Formula, Space group, Theory, Result
Li₄Sr₂MgSi₂N₆, "C2/m, no. 12", DFT-r2SCAN, cell volume V 351.6 Å³; number of atoms in the cell 30; volume per atom 11.72 Å³
CaYZn₂Ga₂, "P-3m1, no. 164", SevenNet-l3i5 (machine-learned potential), cell volume V (Z = 1) 127.5 Å³
Ra₂MoO₃F₄, "Cc, no. 9", DFT-r2SCAN, cell volume V (Z = 4) 669.6 Å³
Ga₄Al₂Sb₅As, "P3m1, no. 156", r2SCAN+rVV10, cell volume V (12 atoms) 330.7 Å³; volume per atom 27.56 Å³